* Fm-3m Al(100) on I-42d CuPN2(101): r²SCAN+rVV10 minimum atom–atom distance between film and substrate 1.89 angstrom, potential step due to the interface dipole -0.639 eV
* Zr$_{2}$FeAu in Pmc2$_{1}$, no. 26: TASK density of states within about 0.2 eV of the Fermi energy 0.836 states/eV per atom
* K$_{4}$Au$_{6}$S$_{5}$ in P$\bar{6}$2c, no. 190: r²SCAN+rVV10 bulk/shear modulus ratio 2.88, P-wave velocity V$_{P}$ 2.48 km s⁻¹, transverse sound velocity 1.21 km s⁻¹, mean sound velocity v$_{m}$ 1.36 km s⁻¹, Debye temperature θ$_{D}$ 137 K, κ$_{ph}$,min 0.31 W/mK
* IrCu6Zn10 in P-31m: DFT (r2SCAN) ε$_{2}$ at 3 eV excluding the intraband (Drude) term 13, ε$_{2}$ at 5 eV excluding the intraband (Drude) term 6.0
* Au$_{3}$Sn$_{4}$ in R$\bar{3}$m, no. 166: DFT (r2SCAN) total magnetic moment per atom 0.00 μB/atom
* W$_{4}$Co in I4/m, no. 87: PBEsol+DMFT maximum long-time d-shell magnetic moment in the paramagnetic phase 0.874 Bohr magnetons, max. d-shell μ$_{inst}$ 1.635 Bohr magnetons, mass enhancement factor 1.746
* hexagonal La2O3 in P-3m1, Ge on La's site next to Zr on La's site: hybrid DFT (HSE06) (remark: the host may rearrange around Ge_La–Zr_La(+3)) (2+/3+) charge transition level above the VBM 0.40 eV, (2+/3+) charge transition level below the CBM 4.91 eV
* SrRh$_{2}$As$_{2}$ in I4/mmm, no. 139: DFT (r2SCAN) T$_{c}$ (μ* = 0.10) 3.8 K, T$_{c}$ (μ* = 0.16) 1.9 K
* TlCuUS$_{3}$ in Cmcm, no. 63: DFT (r2SCAN) volume per atom 24.2 Å³/atom
* MgNi in Cmcm, no. 63: DFT (r2SCAN) calculated density 4.46 g/cm3, signed distance to the hull of all other phases (positive above) 211 meV atom⁻¹, energy of cohesion 3.12 eV/atom, electronic DOS g(E$_{F}$) 0.74 per eV per atom
* NiNbGe$_{2}$ in P4/nmm, no. 129, ferromagnetic order: DFT-LDA (remark: doubtful) heat of formation -0.45 eV/atom
* P6$_{3}$/mmc titanium aluminum carbide 312 (0001)/P6/mmm LaZn$_{5}$ (0001) stack: r²SCAN+rVV10 separation work 4.04 J m-2, minimum atom–atom distance between film and substrate 2.71 angstrom, work function difference (Ti$_{3}$AlC$_{2}$ minus LaZn$_{5}$) 0.00603 eV
* PdSn$_{4}$ in Ccce, no. 68: DFT (r2SCAN) electronic density of states at the Fermi level N(E$_{F}$) 0.32 per eV per atom
* wolframite-type InVO$_{4}$ in P2/c, no. 13, Co$_{\mathrm{In}}$: r²SCAN with HSE06 band edges (remark: further charges may be stable) (1-/0) charge transition level above the VBM 1.78 eV, (1-/0) charge transition level below the CBM 1.25 eV
* Ba$_{2}$Cd(HPO$_{4}$)$_{2}$(H$_{2}$PO$_{4}$)$_{2}$ in P2$_{1}$/c, no. 14, (001) facet, O termination above O, Ba (out of BaO) and O, from the bulk band edges: hybrid DFT (HSE06) surface ionization potential 7.51 eV
* MoBe$_{12}$ in I4/mmm, no. 139: DFT (r2SCAN) (remark: metallic, and in good metals electrons carry most of the heat) bulk/shear modulus ratio 0.88, P-wave velocity V$_{P}$ 10.8 km s⁻¹, transverse sound velocity 7.27 km s⁻¹, mean sound velocity v$_{m}$ 7.94 km s⁻¹, Debye temperature θ$_{D}$ 1163 K, κ$_{ph}$,min 3.4 W/mK
* CdInPSe in R3m, no. 160, F$_{\mathrm{Se}}$, in the growth limit that most favours this defect: r²SCAN+rVV10 with HSE06 band edges (remark: further charges may be stable) defect formation energy ΔH$_{D}$,q (q = +1, E$_{F}$ = E$_{V}$) 0.01 eV, defect formation energy ΔH$_{D}$,q (q = -1, E$_{F}$ = E$_{V}$) 2.70 eV
* AgCuIn$_{2}$Se$_{4}$ in I$\bar{4}$, no. 82: r²SCAN+rVV10+SOC volume per atom 25.8 Å³/atom
* InAlP$_{2}$ in P3m1, no. 156: DFT (PBEsol) calculated energy band gap 1.37 eV [expt.: Al0.5In0.5P (alloy, F-43m): smallest direct gap = 2.61 eV (film, 6e+17 carriers per cm³, p-type cladding layer in laser structure, photoreflectance)]
* LiBiSnCl6 in P-31c: r²SCAN+rVV10 effective mass of electrons 0.98 m₀
* Pb$_{2}$BiI in R$\bar{3}$m, no. 166: r²SCAN+rVV10 heat of formation -0.26 eV/atom
* La$_{3}$Tl in Pm$\bar{3}$m, no. 221: DFT (r2SCAN) heat of formation -0.32 eV/atom
* C4H10Cl4O2W in Cc: r²SCAN+rVV10 mean Bader basin volume V$_{Bader}$ of W 12.7 Å^3, mean Bader basin volume V$_{Bader}$ of H 6.2 Å^3, mean Bader basin volume V$_{Bader}$ of C 8.4 Å^3, mean Bader basin volume V$_{Bader}$ of O 10.7 Å^3, mean Bader basin volume V$_{Bader}$ of Cl 31.8 Å^3
* Li$_{2}$TlAs in Fm$\bar{3}$m, no. 225: r²SCANh volume per atom 18.7 Å³/atom
* Ni$_{3}$Pd$_{4}$ in I4/mmm, no. 139: DFT (r2SCAN) heat of formation 0.02 eV/atom
* NaMn2Te3 in P-3m1: DFT (r2SCAN) total magnetic moment per atom 1.50 μB/atom
* gallium phosphide (001) covered by VPt: DFT (r2SCAN) interface energy per unit area 0.82 J m-2
* Ca$_{2}$MgAu$_{3}$Zn$_{4}$ in P$\bar{4}$m2, no. 115: DFT (r2SCAN) ε$_{2}$ at 3 eV excluding the intraband (Drude) term 5.2, ε$_{2}$ at 5 eV excluding the intraband (Drude) term 5.0
* YRhCuGe2 in I-4m2: DFT (r2SCAN) real relative permittivity (n² − k²) at 633 nm -0.19, dielectric loss factor ε″ at 633 nm wavelength 9.4
* Ca$_{2}$Zn$_{6}$Sn$_{3}$ in P$\bar{6}$2m, no. 189: DFT (r2SCAN) reflectance (λ = 450 nm) 63 %, reflectance (λ = 550 nm) 58 %, reflectance (λ = 633 nm) 51 %, reflectance (λ = 650 nm) 51 %
* HfPtSi in F$\bar{4}$3m, no. 216: DFT (r2SCAN) calculated energy band gap 1.45 eV
* Im$\bar{3}$m niobium (110)/I4/mmm strontium peroxide (001) stack: r²SCAN+rVV10 minimum atom–atom distance between film and substrate 1.93 angstrom, potential step due to the interface dipole 0.91 eV